Calculated properties

Calculations on Al1 Nb1 Ru2 (space group Fm-3m, No. 225) with HSE06 yield a cell volume (16 atoms) of 229.8 Å³ and a volume per atom of 14.36 Å³.
Calculations on Ga2 W1 (space group R-3m, No. 166) with PBEsol yield a cell volume (hexagonal axes) of 294.4 Å³ and a number of atoms in the cell of 18.
With vdW-DF-cx, we obtain for TiIrZnAl (space group F-43m) a cell volume (Z = 4) of 227.2 Å³ and a volume per atom of 14.20 Å³.
Calculations on Al1 Ba1 Ge1 Zn2 (space group Imm2, No. 44) with mBEEF yield a cell volume of 221.0 Å³ and a number of formula units Z of 2.
Calculations on Cu4 Ge4 La3 (space group Immm, No. 71) with PBEsol yield a cell volume (22 atoms) of 431.0 Å³ and a volume per atom of 19.59 Å³.
Calculations on ordered Sc0.8Al0.2N (space group R-3m, No. 166) with MACE-MPA-0 (machine-learned potential) yield a cell volume (hexagonal axes, 30 atoms) of 326.9 Å³.
Calculations on C7H6N2S8 (space group C2, No. 5) with r²SCAN+D3(BJ) yield a cell volume (Z = 4) of 1299 Å³.
Calculations on Sn3WO6 (space group R-3) with r2SCAN yield a cell volume (hexagonal axes) of 888.0 Å³ and a number of formula units Z of 6.
Calculations on Co1 I5 Rb3 (space group Pnma, No. 62) with r²SCAN+U+rVV10 yield a cell volume (36 atoms) of 1517 Å³ and a volume per atom of 42.14 Å³.
With PET-OMat-S (machine-learned potential), we obtain for Ca1 Mn2 O3 (space group Immm, No. 71) a cell volume (12 atoms) of 147.6 Å³.
With HSE06+D3, we obtain for C6H8O4 (space group P1, No. 1) a cell volume (18 atoms) of 157.2 Å³.
With LDA, we obtain for CsRb3Te2 (space group P-4m2) a cell volume of 292.3 Å³ and a number of formula units Z of 1.
With r2SCAN, we obtain for Be1 Mn3 Pt1 (space group I4mm, No. 107) a cell volume of 133.7 Å³, a number of atoms in the cell of 10 and a volume per atom of 13.37 Å³.
Calculations on Bi1 Hf2 Na1 O6 (space group Imm2, No. 44) with HSE06 yield a cell volume of 264.4 Å³ and a number of atoms in the cell of 20.
With OFR2, we obtain for CaPb2S3 (space group P-3m1) a cell volume of 149.1 Å³ and a number of formula units Z of 1.
With PBE, we obtain for phoenicochroite (Pb2CrO5) a cell volume of 551.7 Å³, a number of atoms in the cell of 32 and a volume per atom of 17.24 Å³.
With PBEsol+D3(BJ)-ATM, we obtain for MgScNS (space group P4/mmm) a cell volume of 54.92 Å³ and a number of formula units Z of 1.
With r²SCAN+U, we obtain for Cr1 Ga1 O3 (space group R3c, No. 161) a cell volume (hexagonal axes, 30 atoms) of 291.9 Å³ and a volume per atom of 9.730 Å³.
Calculations on Al1 B2 O6 Y1 (space group R-3, No. 148) with HSE06 yield a cell volume (hexagonal axes, Z = 3) of 291.6 Å³.
Calculations on NbO2 (space group R3m) with r²SCAN+D3(BJ) yield a cell volume (hexagonal axes, Z = 3) of 110.4 Å³.
Calculations on Mo2 O8 Zr1 (space group P-3m1, No. 164) with r²SCAN+D3(BJ) yield a cell volume (Z = 1) of 172.0 Å³.
With r²SCAN+rVV10, we obtain for Be1 In4 Te9 Zn2 (space group C2, No. 5) a cell volume of 1030 Å³ and a number of formula units Z of 2.
Calculations on Fe2 S4 V1 (space group Cm, No. 8) with PET-OMat-S (machine-learned potential) yield a cell volume (Z = 2) of 194.9 Å³ and a volume per atom of 13.92 Å³.
Calculations on Mo4 S5 Se3 (space group P3m1, No. 156) with PBE+D3(BJ) yield a cell volume of 218.0 Å³ and a number of formula units Z of 1.
With PBEsol, we obtain for Br1 Cs1 F1 (space group I4/mmm, No. 139) a cell volume (Z = 4) of 359.7 Å³.
Calculations on Co1 Ge2 (space group P-3m1, No. 164) with PET-OMat-S (machine-learned potential) yield a cell volume (Z = 1) of 44.90 Å³.
With LDA, we obtain for Cd4CBr4 (space group I4/mmm) a cell volume (18 atoms) of 357.1 Å³.
With r2SCAN, we obtain for Ga7 La2 Pt1 (space group P-4m2, No. 115) a cell volume of 199.9 Å³, a number of formula units Z of 1 and a volume per atom of 19.99 Å³.
With BEEF-vdW, we obtain for Ge6 Pb1 Si5 (space group P3m1, No. 156) a cell volume of 284.7 Å³ and a number of formula units Z of 1.
Calculations on Cs2MgBr4 (space group I4/mmm) with revPBE0 yield a cell volume of 553.5 Å³ and a number of atoms in the cell of 14.
With PBEsol, we obtain for CsAgAu2Se2 (space group C2/m) a cell volume of 367.6 Å³, a number of atoms in the cell of 12 and a volume per atom of 30.64 Å³.
Calculations on Ag1 Pd2 (space group I4/mmm, No. 139) with r2SCAN yield a cell volume of 93.84 Å³ and a number of atoms in the cell of 6.